[DFT (r2SCAN)] rhombohedral IrZnLa₂O₆ [R3̄, no. 148]: elastic constant C15 = 11.8 GPa
[DFT (r2SCAN)] ScPd9Au2 [P4/mmm]: elastic constant C11 = 205 GPa, elastic constant C12 = 157 GPa, elastic constant C13 = 151 GPa, elastic constant C33 = 210 GPa, elastic constant C44 = 74.6 GPa, elastic constant C66 = 77.9 GPa
[r2SCAN+rVV10] triclinic SnCu₂BaSeS₃ [P1, no. 1]: elastic constant C45 = 0.1 GPa, elastic constant C46 = 2.6 GPa, elastic constant C56 = 5.0 GPa
[DFT (r2SCAN)] Cr2VTe4 [C2/m]: elastic constant C11 = 76.6 GPa, elastic constant C12 = 32.0 GPa, elastic constant C13 = 24.5 GPa, elastic constant C22 = 103 GPa, elastic constant C23 = 40.6 GPa, elastic constant C33 = 105 GPa